orthorhombic La3CuO2S3 (space group Pnma) by DFT (r2SCAN) → electron effective mass m* 1.30 mₑ
ullmannite-type IrBiSe by GLLB-SC → electron effective mass m* 0.29 mₑ
rhombohedral ZnAlPSe (space group R3m) by DFT (LDA) → electron effective mass m* 0.13 mₑ
tetragonal CaHfN2 (space group I41/amd) by r²SCAN+rVV10 → electron effective mass m* 0.17 mₑ
orthorhombic YAgTe2 (space group P212121) by DFT (PBEsol) → electron effective mass m* 0.57 mₑ
monoclinic KBiCuBr6 (space group C2) by r²SCAN+rVV10 → electron effective mass m* 11.00 mₑ
wolframite-type magnesium molybdate by DFT (r2SCAN) → electron effective mass m* 1.82 mₑ
cubic Rb2LiPCl6 (space group Fm-3m) by r²SCAN+rVV10 → electron effective mass m* 0.67 mₑ